* Y$_2$CuScTe$_5$ in Cmc2$_1$: r²SCAN+rVV10 volume 26.9 Å³/atom
* 1T-VCl$_2$: DFT (LDA) volume 18.3 Å³/atom
* Sr$_2$Au$_3$Ga in Cm, spin polarisation off: DFT-r2SCAN volume 24.3 Å³/atom
* RbSc5Te8 in C2/m, -1% uniaxial strain along [100]: DFT-r2SCAN volume 32.1 Å³/atom
* MgZnO$_2$ in I-42d, (001)-plane biaxial strain: +1.5%: DFT-PBEsol volume 11.9 Å³/atom
* FeBe$_4$Si in F-43m: DFT-r2SCAN volume 8.2 Å³/atom
* Rb2TcI5Br in I4mm: r²SCAN+rVV10 volume 38.4 Å³/atom
* NbPd$_2$Zn in I4/mmm: MACE-MPA-0 (machine-learned potential) volume 15.6 Å³/atom